## ThSc2 [R-3m]
r²SCAN results
position of the reflectivity dip: 660 nm
reflectance at the dip minimum: 63 %

## BaPdGa4 [Pmma]
r²SCAN results
position of the reflectivity dip: 620 nm
reflectance at the dip minimum: 55 %

## intermetallic YCuBi2 [P4/nmm]
r²SCAN+rVV10 results
position of the reflectivity dip: 630 nm
reflectance at the dip minimum: 53 %

## intermetallic LaY2Ni3In3 [Amm2]
r²SCAN results
position of the reflectivity dip: 460 nm
reflectance at the dip minimum: 49 %